Calculated properties

PtInPb (F-43m) was studied in DFT-r2SCAN, where its cell volume equals 284.3 Å³ and its number of formula units Z equals 4.
Within MACE-MPA-0+D3(BJ) (machine-learned potential), SrTiO₃ (R3m) is found to have a cell volume (hexagonal axes) of 181.0 Å³ and a number of formula units Z of 3.
NaSbF₆ (Fm3̄m) was studied in DFT (LDA), where its cell volume (32 atoms) equals 554.3 Å³.
cubic Na₂MoO₄ was studied in DFT-r2SCAN, where its cell volume equals 745.4 Å³ and its number of atoms in the cell equals 56.
Be₃LaYAs₄ (P6̄m2) was studied in rSCAN, where its cell volume equals 207.8 Å³, its number of formula units Z equals 1 and its volume per atom equals 23.08 Å³.
Within DFT-HSE06, BaSrI2Cl2 (R3m) is found to have a cell volume (hexagonal axes) of 699.3 Å³ and a number of formula units Z of 3.
Within DFT-PBEsol, Rb₃AuI₂ (Immm) is found to have a cell volume of 552.6 Å³ and a number of formula units Z of 2.
CrB-type YSi was studied in DFT-r2SCAN, where its cell volume (Z = 4) equals 173.8 Å³.
RuAuGe2 (Pmn21) was studied in DFT-PBEsol, where its cell volume equals 129.5 Å³ and its number of atoms in the cell equals 8.
Pb4SnTe5 (R-3m) was studied in r2SCANh, where its cell volume (hexagonal axes) equals 1028 Å³ and its number of formula units Z equals 3.
Within PET-MAD-S 1.6 (machine-learned potential), NaLiB₁₂C₂ (Pm) is found to have a cell volume of 123.2 Å³ and a number of atoms in the cell of 16.
Within PET-OMat-S (machine-learned potential), Ni₅AuSn₂ (Amm2) is found to have a cell volume (16 atoms) of 223.0 Å³ and a volume per atom of 13.94 Å³.
FrCs₅H₂F₄ (C2/m) was studied in DFT-r2SCAN, where its cell volume equals 695.2 Å³ and its number of atoms in the cell equals 24.
Within r2SCAN+rVV10, Ra₂BaCaBi₂ (Immm) is found to have a cell volume (12 atoms) of 529.0 Å³.
Pb₂Nb₂O₇ (Cmc2₁) was studied in DFT-HSE06, where its cell volume (Z = 4) equals 631.4 Å³.
Hf₃TiCN₃ (Pm3̄m) was studied in DFT-r2SCAN, where its cell volume (Z = 1) equals 90.73 Å³ and its volume per atom equals 11.34 Å³.
LuZr2N (R3m) was studied in r2SCAN+rVV10, where its cell volume (hexagonal axes) equals 224.4 Å³ and its number of atoms in the cell equals 12.
Within DFT-r2SCAN, Sr₂PBr (I4₁/amd) is found to have a cell volume of 504.1 Å³ and a number of atoms in the cell of 16.
HgGa₂Se₂ (P3̄m1) was studied in r2SCAN+rVV10, where its cell volume (5 atoms) equals 129.1 Å³.
KCuTe (P63/mmc) was studied in DFT-r2SCAN, where its cell volume (Z = 4) equals 344.5 Å³ and its volume per atom equals 28.71 Å³.
Sc₈MgC₅ (C2/m) was studied in DFT-r2SCAN, where its cell volume (28 atoms) equals 471.2 Å³ and its volume per atom equals 16.83 Å³.
ScIrSbTe₅ (C2/m) was studied in r2SCAN+rVV10, where its cell volume equals 4597 Å³ and its number of atoms in the cell equals 160.
InAlAs₂ (P3m1) was studied in PET-MAD-S 1.6 (machine-learned potential), where its cell volume equals 102.4 Å³, its number of formula units Z equals 1 and its volume per atom equals 25.59 Å³.
Within OFR2, V₂Al (I4/mmm) is found to have a cell volume (Z = 2) of 83.14 Å³.
Cs₂TlBiTe₃ (P2₁3) was studied in r2SCAN+rVV10, where its cell volume equals 1197 Å³, its number of formula units Z equals 4 and its volume per atom equals 42.74 Å³.
Co₂PtNi (I4/mmm) was studied in HISS, where its cell volume (Z = 2) equals 108.0 Å³.
RbZnScSe₃ (Cmcm) was studied in r2SCAN+rVV10, where its cell volume (24 atoms) equals 623.8 Å³.
Within DFT-r2SCAN, CaMgIn (P4/nmm) is found to have a cell volume (6 atoms) of 167.1 Å³ and a volume per atom of 27.85 Å³.
Within DFT-r2SCAN, CuGeAsSe (R3m) is found to have a cell volume (hexagonal axes) of 260.9 Å³ and a number of formula units Z of 3.
Within DFT-PBE, Na2HCl (P4/mmm) is found to have a cell volume (Z = 1) of 80.58 Å³.
K₃Zn₂PdF₉ (P3̄m1) was studied in DFT-r2SCAN, where its cell volume equals 210.3 Å³ and its number of formula units Z equals 1.
Ta₃Al₃Bi₄ (C2/m) was studied in r2SCAN+rVV10, where its cell volume (160 atoms) equals 3845 Å³ and its volume per atom equals 24.03 Å³.